DFT results

tetragonal Bi2DyO4I (P4/mmm), at 300 K by r2SCAN => lattice thermal conductivity 5.6 W/(m K), isotopically pure lattice thermal conductivity 5.6 W/(m K), lattice thermal conductivity in 100 nm grains 4.2 W/(m K), lattice thermal diffusivity 2.9 mm²/s, isochoric heat capacity 1.94 MJ/(m³ K), heat capacity weighted anharmonic linewidth percent of frequency 3.0
monoclinic SmSr2SbO6 (P2_1/c), at 300 K by r2SCAN => lattice thermal conductivity 2.9 W/(m K), isotopically pure lattice thermal conductivity 2.9 W/(m K), lattice thermal conductivity in 100 nm grains 2.2 W/(m K), lattice thermal diffusivity 1.3 mm²/s, isochoric heat capacity 2.33 MJ/(m³ K), heat capacity weighted anharmonic linewidth percent of frequency 2.8
orthorhombic Lu2BaS4 (Pnma), at 600 K by r2SCAN => lattice thermal conductivity (a) 1.5 W/(m K), lattice thermal conductivity (b) 2.6 W/(m K), lattice thermal conductivity (c) 1.5 W/(m K)
cubic Cr2AgSe4 (Fd-3m), at 300 K by r2SCAN (remark: metallic, and in good metals electrons carry most of the heat; the lattice part leaves out scattering by electrons, so may be too high) => lattice thermal conductivity 5.0 W/(m K), isotopically pure lattice thermal conductivity 5.0 W/(m K), lattice thermal conductivity in 100 nm grains 2.8 W/(m K), lattice thermal diffusivity 2.7 mm²/s, isochoric heat capacity 1.81 MJ/(m³ K), heat capacity weighted anharmonic linewidth percent of frequency 1.2
L11 PtCu (R-3m), at 600 K by r2SCAN (remark: metallic, and in good metals electrons carry most of the heat; by r2SCAN, their part is 220 W/(m K) at 300 K; the lattice part leaves out scattering by electrons, so may be too high) => lattice thermal conductivity (a) 3.0 W/(m K), lattice thermal conductivity (b) 3.0 W/(m K), lattice thermal conductivity (c) 2.2 W/(m K)
monoclinic Zn2CdO3 (Cc), at 300 K by r2SCAN => lattice thermal conductivity 10 W/(m K), isotopically pure lattice thermal conductivity 11 W/(m K), lattice thermal conductivity in 100 nm grains 6.1 W/(m K), lattice thermal diffusivity 3.9 mm²/s, isochoric heat capacity 2.59 MJ/(m³ K), heat capacity weighted anharmonic linewidth percent of frequency 1.0
BaMn2AsP (I4mm), at 300 K by r2SCAN => lattice thermal conductivity (a) 5.3 W/(m K), lattice thermal conductivity (b) 5.3 W/(m K), lattice thermal conductivity (c) 2.7 W/(m K)
monoclinic In2MnSe2S2 (C2), at 300 K by r2SCAN+rVV10 => lattice thermal conductivity 4.7 W/(m K), isotopically pure lattice thermal conductivity 4.8 W/(m K), lattice thermal conductivity in 100 nm grains 2.6 W/(m K), lattice thermal diffusivity 3.2 mm²/s, isochoric heat capacity 1.48 MJ/(m³ K), heat capacity weighted anharmonic linewidth percent of frequency 1.4